In5Ga2As2Sb5 (R3m) by PET-OMat-S (machine-learned potential) → bulk modulus 41 GPa
orthorhombic NpMnSr₂Se₅ (Cmc2₁) by r2SCAN+rVV10 → field gradient Vzz (Mn) 5.26 ×10²¹ V/m², field gradient's asymmetry (Mn) 0.56, quadrupole coupling size (Mn) 42.0 MHz, highest NQR line (Mn) 11.9 MHz
CsK2CrO4 (I-42m) by r2SCAN + spin-orbit coupling → spin magnetisation 0.07 T
monoclinic CdCu₂SiSe₃S (Cm), sulfur vacancy, at the allowed chemical potentials that minimize its formation energy by r2SCAN with HSE06 band edges (remark: further charges may be stable) → formation energy with Fermi level at valence band top (charge +2) 1.12 eV, formation energy with Fermi level at valence band top (charge +1) 2.02 eV, formation energy with Fermi level at valence band top (charge 0) 1.87 eV, formation energy with Fermi level at valence band top (charge -1) 3.54 eV, formation energy with Fermi level at valence band top (charge -2) 5.11 eV